r²SCAN+rVV10 predicts that CaHfSb₂ in R3m has an electric field gradient Vzz at Ca of -1.66 ×10²¹ V/m², an electric field gradient asymmetry η at the calcium nucleus of 0.00, a Ca quadrupolar coupling constant CQ (absolute value) of 1.64 MHz, a highest NQR transition frequency for Ca of 0.352 MHz, an electric field gradient Vzz at Hf of -7.80 ×10²¹ V/m² and an electric field gradient asymmetry η at the hafnium nucleus of 0.00.